Simulation summary

Calculations on Hf2Fe2Ir4Co3NiGa4 [Fmm2] with PBEsol (remark: another spin order may be lower) yield a magnetic moment per formula unit of 7.13 μB.
Calculations on molybdenum mononitride [P6<sub>3</sub>/mmc] with PBEsol yield a magnetic moment per formula unit of 0.00 μB.
Calculations on Fe2CoGe [P4/mmm] with BEEF-vdW yield a net moment of 5.34 μB/formula unit.
Calculations on BaClO<sub>2</sub>Sb [Cmcm] with r2SCAN yield a magnetic moment of 0.00 μB/formula unit.
With r2SCAN, we obtain for Cr<sub>2</sub>Mn<sub>2</sub>NiO<sub>8</sub> [Imm2] a magnetic moment of 10.00 μB/formula unit.
Calculations on Mg<sub>2</sub>NdPt [Cmcm] with r2SCAN (remark: 4f moments left out) yield a total spin moment per formula unit of 0.00 μB.
With HISS, we obtain for sodium chromium disulfide [P-3m1] (remark: other calculations of this phase find no net moment) a magnetic moment of 3.0 μB/formula unit.
With HSE06, we obtain for Ce<sub>3</sub>Ni<sub>2</sub>O<sub>6</sub> [I4/mmm] (remark: doubtful; another spin order may be lower) a magnetic moment per formula unit of 4.00 μB.
With r2SCAN, we obtain for AgNNiSr<sub>2</sub> [P4/mmm] a total spin moment per formula unit of 0.37 μB.
Calculations on TaMn2S6 [C2/m] with HSE06 (remark: other calculations of this phase find no net moment) yield a total magnetic moment of 6.78 μB/formula unit.
Calculations on indium vanadate [I-4] with PBE yield a magnetic moment of 0.00 μB/formula unit.
With r2SCAN+rVV10, we obtain for La<sub>3</sub>N<sub>5</sub>W [I4/mcm] a net moment of 0.00 μB/formula unit.
With r2SCAN, we obtain for Ge<sub>4</sub>O<sub>12</sub>SrY<sub>2</sub> [P4/nbm] a magnetic moment of 0.00 μB per formula unit.
With r2SCAN, we obtain for HoRh2 [Fd-3m] (remark: 4f moments left out) a magnetic moment of 0.00 μB per formula unit.
With r2SCAN, we obtain for CsSbO3 [R-3] a magnetic moment per formula unit of 0.00 μB.
Calculations on CrAm3N5 [I4/mcm] with r2SCAN yield a M<sub>tot</sub> of 18.0 μB per formula unit.
With r2SCAN, we obtain for CaYPd8B2 [P6/mmm] a net magnetic moment per f.u. of 0.00 μB.
Calculations on Fe6Co [R-3m] with PBEsol yield a net magnetic moment of 15.71 μB/formula unit.
Calculations on B2 RhY with SCAN yield a magnetic moment of 0.00 μB per formula unit.
Calculations on C<sub>2</sub>Mo<sub>2</sub>Ti [Cmcm] with r2SCAN yield a magnetic moment per formula unit of 0.00 μB.
With HSE06, we obtain for copper(II) hexafluorozirconate [R-3] (remark: another spin order may be lower) a M<sub>tot</sub> of 1.00 μB per formula unit.
Calculations on FeGa<sub>3</sub>Nb<sub>2</sub> [P6<sub>3</sub>/mmc] with HISS (remark: other calculations of this phase find no net moment) yield a total magnetic moment of 2.68 μB/formula unit.
With PBE, we obtain for TiGaAl2As4 [P-4m2] (remark: another spin order may be lower) a magnetic moment of 1.00 μB/formula unit.
Calculations on TlCu2VO4 [P42/nmc] with r2SCAN yield a magnetic moment of 0.00 μB/formula unit.
With PBEsol, we obtain for cubic SrRuO3 [Pm-3m] a total spin moment of 1.52 μB/formula unit.
With r2SCAN, we obtain for ScIrO4 [I41md] a magnetic moment of 0.00 μB per formula unit.
With r2SCAN, we obtain for B<sub>2</sub>HoOs<sub>2</sub> [Fddd] (remark: 4f moments left out) a net moment of 0.00 μB/formula unit.
With r2SCAN, we obtain for La<sub>5</sub>Si<sub>3</sub> [C2/m] (remark: the magnetic order is undecided) a magnetic moment of 0.61 μB per formula unit.
With r2SCAN+rVV10, we obtain for BF<sub>3</sub>O<sub>3</sub>Sn<sub>3</sub> [R3] a total magnetic moment per formula unit of 0.00 μB.
Calculations on GaTe<sub>4</sub>V [P-6m2] with r2SCAN+rVV10 (remark: another spin order may be lower) yield a net magnetic moment per f.u. of 1.36 μB.
With vdW-DF3-opt2, we obtain for Ge3As2Se6 [R-3m] a net magnetic moment of 0.00 μB per formula unit.
Calculations on HfO<sub>5</sub>Y<sub>2</sub> [P-1] with r2SCAN yield a total magnetic moment per formula unit of 0.00 μB.